First-principles data

PET-OMAD-S+D3(BJ) (machine-learned potential) predicts that Cu2O (Pn-3m) (-1% biaxial strain in the (001) plane) has an energy relative to the unstrained cell of -0.121 meV/atom and a mean in-plane stress, positive in tension of 0.152 GPa.
GGA-PBE predicts that Ta3W2NiSi3 (Amm2) has a magnetic moment of 0.00 μB per atom.
HSE gives rhombohedral aluminum trifluoride a magnetic moment of 0.00 μB per atom.
r²SCAN gives HoGa2 (P6/mmm) a resistivity at 300 K of a square wire 8 nm wide in r2SCAN of 39.2 μΩ cm.